Simulation summary

At the HSE06 level, LiAs3O8 (space group P21/c) shows a magnetic moment of 0.00 μB per formula unit.